LaCuTa2O7Cl (P4/mmm); r2SCAN; modulus of elasticity in shear 59.1 GPa; E 158 GPa; lateral contraction ratio ν 0.34; mass per unit volume 6.73 g/cm3; modulus of hydrostatic compression 161 GPa; elastic anisotropy (universal index) 1.3
Sc₂Zr₃Ge₄ (P2₁/c, #14); r2SCAN; modulus of elasticity in shear 62.3 GPa; E 158 GPa; lateral contraction ratio ν 0.27; mass per unit volume 6.13 g/cm3; modulus of hydrostatic compression 112 GPa; elastic anisotropy (universal index) 0.50
Sr₃In₂O₅F₂ (I4/mmm, #139); r2SCAN; modulus of elasticity in shear 35.5 GPa; E 96.3 GPa; lateral contraction ratio ν 0.35; mass per unit volume 5.47 g/cm3; modulus of hydrostatic compression 110 GPa; elastic anisotropy (universal index) 0.63
C₁₂H₁₃NO (P2₁, #4); r2SCAN+rVV10; modulus of elasticity in shear 5.8 GPa; E 15.0 GPa; lateral contraction ratio ν 0.30; mass per unit volume 1.34 g/cm3; modulus of hydrostatic compression 12.2 GPa; elastic anisotropy (universal index) 0.95
Mg₂Cu (I4/mcm, #140); r2SCAN; modulus of elasticity in shear 27.1 GPa; E 70.7 GPa; lateral contraction ratio ν 0.31; mass per unit volume 3.49 g/cm3; modulus of hydrostatic compression 60.5 GPa; elastic anisotropy (universal index) 1.9
Sr₂₄Hf₅TiO₃₆ (P3̄, #147); r2SCAN; modulus of elasticity in shear 53 GPa; E 135 GPa
RhPt₉Sn₂ (P4/mmm, #123); r2SCAN; modulus of elasticity in shear 60.0 GPa; E 166 GPa; lateral contraction ratio ν 0.38; mass per unit volume 18.2 g/cm3; modulus of hydrostatic compression 229 GPa; elastic anisotropy (universal index) 0.26
Au₂AgIn (I4̄m2, #119); r2SCAN; modulus of elasticity in shear 20.7 GPa; E 58.6 GPa; lateral contraction ratio ν 0.41; mass per unit volume 14 g/cm3; modulus of hydrostatic compression 114 GPa; elastic anisotropy (universal index) 2.0
Pd6GaSn2 (P-62m); r2SCAN; modulus of elasticity in shear 35.1 GPa; E 97.4 GPa; lateral contraction ratio ν 0.39; mass per unit volume 10.7 g/cm3; modulus of hydrostatic compression 136 GPa; elastic anisotropy (universal index) 3.0
perovskite Ti₃AlN; r2SCAN; modulus of elasticity in shear 30 GPa; E 85 GPa
Ba2Pt7O18 (P-1); r2SCAN; modulus of elasticity in shear 72.4 GPa; E 186 GPa; lateral contraction ratio ν 0.28; mass per unit volume 9.77 g/cm3; modulus of hydrostatic compression 139 GPa; elastic anisotropy (universal index) 0.45
Ti₅Si₂Sb₂ (Cmce, #64); r2SCAN+rVV10; modulus of elasticity in shear 53 GPa; E 139 GPa
Sr₃Sc₂Bi₄ (C2/m, #12); r2SCAN+rVV10; modulus of elasticity in shear 14.6 GPa; E 37.4 GPa; lateral contraction ratio ν 0.28; mass per unit volume 6.25 g/cm3; modulus of hydrostatic compression 27.5 GPa; elastic anisotropy (universal index) 0.57
Cs3NaIrO6 (R-3c); r2SCAN; modulus of elasticity in shear 17.1 GPa; E 44.5 GPa; lateral contraction ratio ν 0.30; mass per unit volume 5.47 g/cm3; modulus of hydrostatic compression 37.6 GPa; elastic anisotropy (universal index) 0.46
Sr₂Sb₂O₂Se₃ (C2/m, #12); r2SCAN; modulus of elasticity in shear 21.4 GPa; E 55.0 GPa; lateral contraction ratio ν 0.28; mass per unit volume 5.30 g/cm3; modulus of hydrostatic compression 40.4 GPa; elastic anisotropy (universal index) 1.1
Nb₂FeNiSn₂ (I4̄2d, #122); r2SCAN; modulus of elasticity in shear 81.8 GPa; E 210 GPa; lateral contraction ratio ν 0.29; mass per unit volume 8.47 g/cm3; modulus of hydrostatic compression 164 GPa; elastic anisotropy (universal index) 0.20
Zr₃RhAu₂Zn₃ (P6̄2m, #189); r2SCAN; modulus of elasticity in shear 54.2 GPa; E 144 GPa; lateral contraction ratio ν 0.33; mass per unit volume 10.2 g/cm3; modulus of hydrostatic compression 136 GPa; elastic anisotropy (universal index) 0.36
Pt₆InAl (P4/mmm, #123); r2SCAN+rVV10; modulus of elasticity in shear 81 GPa; E 219 GPa
Mn₄(C₂O₄)(PO₄)₂·2H₂O (P2₁/c, #14); r2SCAN+U+rVV10; modulus of elasticity in shear 23.2 GPa; E 62.4 GPa; lateral contraction ratio ν 0.35; mass per unit volume 2.98 g/cm3; modulus of hydrostatic compression 67.2 GPa; elastic anisotropy (universal index) 2.1
KGe₂V₃O₉ (P6₃/mmc, #194); r2SCAN+U; modulus of elasticity in shear 51.0 GPa; E 132 GPa; lateral contraction ratio ν 0.29; mass per unit volume 3.90 g/cm3; modulus of hydrostatic compression 105 GPa; elastic anisotropy (universal index) 0.53
BaMgIn2 (R-3m); r2SCAN; modulus of elasticity in shear 21.0 GPa; E 51.9 GPa; lateral contraction ratio ν 0.23; mass per unit volume 4.94 g/cm3; modulus of hydrostatic compression 32.0 GPa; elastic anisotropy (universal index) 0.75
Zr₄PdGe (P4/mcc, #124); r2SCAN; modulus of elasticity in shear 50.0 GPa; E 133 GPa; lateral contraction ratio ν 0.33; mass per unit volume 7.46 g/cm3; modulus of hydrostatic compression 127 GPa; elastic anisotropy (universal index) 0.32
CsAsOF₄ (P2₁/c, #14); r2SCAN+rVV10; modulus of elasticity in shear 11 GPa; E 29 GPa
Ca₃Bi₂Te₆ (P2/m, #10); r2SCAN+rVV10; modulus of elasticity in shear 20 GPa; E 50 GPa